Si7Sn (I-42m) | r2SCAN | volume of the unit cell: 346.2 Å³ | number of formula units Z: 2
tetragonal Co2HfGe2 (I4/mmm) | SevenNet-l3i5 (machine-learned potential) | volume of the unit cell (Z = 2): 146.3 Å³ | volume per atom: 14.63 Å³
monoclinic LaCH (C2/m) | r2SCAN | volume of the unit cell: 195.4 Å³ | number of atoms in the cell: 12
monoclinic InGaCl2Br2 (C2/m) | rev-vdW-DF2 | volume of the unit cell: 324.9 Å³ | number of formula units Z: 2 | volume per atom: 27.07 Å³
La2PdIrO6 (Pnma) | r2SCAN | volume of the unit cell: 545.6 Å³ | number of formula units Z: 4
monoclinic FeGa2(PO4)3 (C2) | r2SCAN+U | volume of the unit cell (36 atoms): 473.0 Å³
ZrRuPtSi2 (I-4m2) | PET-OMat-S (machine-learned potential) | volume of the unit cell: 158.4 Å³ | number of atoms in the cell: 10
orthorhombic Cs2TaBrCl3I2 (Fmm2) | r2SCAN | volume of the unit cell: 1325 Å³ | number of atoms in the cell: 36